RbPt2Se3 (R-3m) / r²SCAN+rVV10 / Rb 4p PDOS per atom integrated over occupied states 6.0 / occupied Rb 4p band center relative to the valence band maximum -10.99 eV / Pt 5d PDOS per atom integrated over occupied states 8.7 / occupied Pt 5d band center relative to the valence band maximum -2.60 eV / Se 4p PDOS per atom integrated over occupied states 4.5 / occupied Se 4p band center relative to the valence band maximum -3.07 eV
PaNbO5 (P2221) / DFT (r2SCAN) / Pa 6d PDOS per atom integrated over occupied states 1.5 / occupied Pa 6d band center relative to the valence band maximum -3.30 eV / Pa 5f PDOS per atom integrated over occupied states 1.4 / occupied Pa 5f band center relative to the valence band maximum -2.02 eV / Nb 4d PDOS per atom integrated over occupied states 2.5 / occupied Nb 4d band center relative to the valence band maximum -3.40 eV
SnTe5 (P2/m) / r²SCAN+rVV10 / Sn 5s PDOS per atom integrated over occupied states 1.7 / occupied Sn 5s band center relative to the Fermi level -6.89 eV / Sn 5p PDOS per atom integrated over occupied states 2.2 / Te 5s PDOS per atom integrated over occupied states 1.9 / occupied Te 5s band center relative to the Fermi level -11.34 eV / Te 5p PDOS per atom integrated over occupied states 4.1
CePd2Al (Pnma) / DFT (r2SCAN) / Ce 5d PDOS per atom integrated over occupied states 2.1 / occupied Ce 5d band center relative to the Fermi level -2.57 eV / Ce 4f PDOS per atom integrated over occupied states 1.2 / occupied Ce 4f band center relative to the Fermi level -0.33 eV / Pd 4d PDOS per atom integrated over occupied states 9.3 / occupied Pd 4d band center relative to the Fermi level -3.43 eV
CsKCdI4 (P21/m) / r²SCAN+rVV10 / I 5p PDOS per atom integrated over occupied states 5.6 / occupied I 5p band center relative to the valence band maximum -1.13 eV
ordered Ba0.5Sr0.5Ga0.5Al0.5 (Amm2) / DFT (r2SCAN) / Ba 5p PDOS per atom integrated over occupied states 6.0 / occupied Ba 5p band center relative to the Fermi level -13.97 eV / Ga 4s PDOS per atom integrated over occupied states 1.4 / occupied Ga 4s band center relative to the Fermi level -5.90 eV / Ga 4p PDOS per atom integrated over occupied states 3.0 / occupied Ga 4p band center relative to the Fermi level -1.43 eV
SrAg2ZnSn (Imm2) / DFT (r2SCAN) / Sn 5p PDOS per atom integrated over occupied states 3.7 / occupied Sn 5p band center relative to the Fermi level -2.53 eV
K2HoWO4(PO4) (Ibca) / DFT (r2SCAN) / P 3p PDOS per atom integrated over occupied states 1.0 / occupied P 3p band center relative to the valence band maximum -4.57 eV / O 2p PDOS per atom integrated over occupied states 4.9 / occupied O 2p band center relative to the valence band maximum -2.10 eV
HfRh4Zn2Ga (P4/mmm) / DFT (r2SCAN) / Hf 5d PDOS per atom integrated over occupied states 2.9 / occupied Hf 5d band center relative to the Fermi level -3.26 eV / Rh 4d PDOS per atom integrated over occupied states 8.5 / occupied Rh 4d band center relative to the Fermi level -2.62 eV / Zn 3d PDOS per atom integrated over occupied states 10 / occupied Zn 3d band center relative to the Fermi level -7.16 eV
K2Ag2SnTe4 (Fmm2) / r²SCAN+rVV10 / Sn 5p PDOS per atom integrated over occupied states 2.3 / Te 5s PDOS per atom integrated over occupied states 1.8 / occupied Te 5s band center relative to the valence band maximum -10.92 eV / Te 5p PDOS per atom integrated over occupied states 4.7 / occupied Te 5p band center relative to the valence band maximum -2.24 eV
potassium dithioferrate (C2/c) / DFT (r2SCAN) / K 3p PDOS per atom integrated over occupied states 6.0 / occupied K 3p band center relative to the valence band maximum -13.64 eV / Fe 3d PDOS per atom integrated over occupied states 6.3 / occupied Fe 3d band center relative to the valence band maximum -3.65 eV / S 3p PDOS per atom integrated over occupied states 4.9 / occupied S 3p band center relative to the valence band maximum -2.55 eV
Cs2RbMn3Cl9 (R-3m) / r²SCAN+U+rVV10 / Cl 3p PDOS per atom integrated over occupied states 5.7 / occupied Cl 3p band center relative to the valence band maximum -2.18 eV
Rb6SeI2Cl2 (C2/m) / r²SCAN+rVV10 / Cl 3p PDOS per atom integrated over occupied states 5.8 / occupied Cl 3p band center relative to the valence band maximum -3.16 eV
CsBS3O11 (P21/c) / DFT (r2SCAN) / O 2p PDOS per atom integrated over occupied states 4.8 / occupied O 2p band center relative to the valence band maximum -2.83 eV
TlMn2SnO6 (P1) / r²SCAN+U / Tl 6s PDOS per atom integrated over occupied states 0.8 / occupied Tl 6s band center relative to the valence band maximum -6.56 eV / Tl 6p PDOS per atom integrated over occupied states 0.7 / occupied Tl 6p band center relative to the valence band maximum -4.44 eV / Mn 3d PDOS per atom integrated over occupied states 5.0 / occupied Mn 3d band center relative to the valence band maximum -3.15 eV
Rb4MgBr6 (R-3c) / r²SCAN+rVV10 / Rb 4p PDOS per atom integrated over occupied states 6.0 / occupied Rb 4p band center relative to the valence band maximum -8.95 eV / Br 4p PDOS per atom integrated over occupied states 5.8 / occupied Br 4p band center relative to the valence band maximum -0.84 eV